Task: estimate the DFT-r2SCAN result for MgInSn6 (P4/mmm).
Answer: main component Vzz of the EFG tensor at Mg 0.06 ×10²¹ V/m², Mg quadrupolar asymmetry parameter ηQ 0.00, modulus of the magnesium nuclear quadrupole coupling e²Qq/h 0.305 MHz, max. NQR freq. (Mg) 0.092 MHz, main component Vzz of the EFG tensor at In 6.48 ×10²¹ V/m² and In quadrupolar asymmetry parameter ηQ 0.00

Q: What does DFT-HSE06 give for a Na-on-Cu antisite defect in CuH3Na2 (#64)?
A: The (2+/0) transition level above the valence band is 0.51 eV, the (2+/0) transition level below the conduction band is 3.13 eV, the (0/1−) acceptor level above the valence band is 3.53 eV and the (0/1−) acceptor level below the conduction band is 0.11 eV.

Q: What does r2SCAN+rVV10 give for SeTeZn2 (#160)?
A: The bulk elastic modulus is 59 GPa.

Q: What does DFT-r2SCAN give for V2Fe5 (I4/mmm)?
A: The magnetization M is 0.00 μB/atom.

Task: estimate the r2SCAN+rVV10 result for C14H14BrNO4 (P21).
Answer: main component Vzz of the EFG tensor at N -3.21 ×10²¹ V/m², N quadrupolar asymmetry parameter ηQ 0.11, modulus of the nitrogen nuclear quadrupole coupling e²Qq/h 1.59 MHz, max. NQR freq. (N) 1.23 MHz, main component Vzz of the EFG tensor at Br 74.4 ×10²¹ V/m² and Br quadrupolar asymmetry parameter ηQ 0.10

Q: What does DFT-PBEsol give for O4TiV (#26) ((001) plane strained biaxially by +1.5%, remaining dimensions unchanged)?
A: The mean density of states in a window of roughly ±0.4 eV centred on EF is 0.236 states/eV per atom, the spin polarisation in the vicinity of the Fermi level is 70.82 %, the maximum atom-resolved spin moment is 0.970 μB, the strain-induced change in total energy is 3.974 meV per atom and the avg. in-plane stress (+ = tension) is 3.161 GPa.

Task: estimate the r2SCAN with HSE06 band edges result for K on the Ba site in Ba3O12SrW2Zn2 (#160) (3a (0, 0, 0.25), allowed μi giving the lowest defect ΔHf).
Answer: defect formation energy at the valence band maximum (q = +1) 1.22 eV, defect formation energy at the valence band maximum (q = 0) 1.70 eV and defect formation energy at the valence band maximum (q = -1) 2.45 eV

Q: What does DFT-r2SCAN give for AlF4Tl (#15)?
A: The occupation n_6s per Tl atom is 1.8, the occupied Tl 6s band center relative to the valence band maximum is -1.61 eV, the occupation n_6p per Tl atom is 0.5, the occupied Tl 6p band center relative to the valence band maximum is -3.13 eV, the occupation n_3p per Al atom is 0.5 and the occupied Al 3p band center relative to the valence band maximum is -4.72 eV.